First-principles data

Calculations on electrons in InGaS3 in Cmc21 with HSE06 + spin-orbit coupling yield a maximum power factor divided by relaxation time at 300 K with a Seebeck coefficient magnitude of at least 100 μV/K of 1.9 ×10¹⁰ W/(m K² s) and a maximum power factor divided by relaxation time at 600 K with a Seebeck coefficient magnitude of at least 100 μV/K of 5.0 ×10¹⁰ W/(m K² s). Calculations on electrons in LaMg3Bi3 in R-3 with HSE06 + spin-orbit coupling yield a maximum power factor divided by relaxation time at 300 K of 29 ×10¹⁰ W/(m K² s), a maximum power factor divided by relaxation time at 600 K of 44 ×10¹⁰ W/(m K² s) and a maximum power factor divided by relaxation time at 900 K of 56 ×10¹⁰ W/(m K² s). Calculations on holes in Cs2U2O7 in C2/m with r2SCAN + spin-orbit coupling (remark: The undoped crystal's own electrons and holes change the coefficient by 10 μV/K or more up to 10¹⁸ per cm³ at 900 K, and the second set's often at heavier doping and lower temperature too. Those values hang on the gap, and on giving electrons and holes the same relaxation time. r2SCAN usually makes a gap too narrow. HSE06 gives these bands a gap of 2.96 eV) yield a maximum power factor divided by relaxation time at 300 K of 6.8 ×10¹⁰ W/(m K² s), a maximum power factor divided by relaxation time at 600 K of 13 ×10¹⁰ W/(m K² s) and a maximum power factor divided by relaxation time at 900 K of 17 ×10¹⁰ W/(m K² s). With r2SCAN + spin-orbit coupling, we obtain for electrons in K3NaCr2O8 in P-3m1 (remark: The electrons are so heavy that they may hop rather than move in bands, which the calculation assumes) a maximum power factor divided by relaxation time at 300 K of 9.4 ×10¹⁰ W/(m K² s), a maximum power factor divided by relaxation time at 600 K of 9.3 ×10¹⁰ W/(m K² s) and a maximum power factor divided by relaxation time at 900 K of 8.1 ×10¹⁰ W/(m K² s).